LuAg4 in I4/m, No. 87
functional: r2SCAN
conventional cell volume: 186.1 Å³
number of atoms in the cell: 10
volume per atom: 18.61 Å³

NbCo3B2 in P6/mmm
functional: r2SCAN
conventional cell volume (6 atoms): 58.26 Å³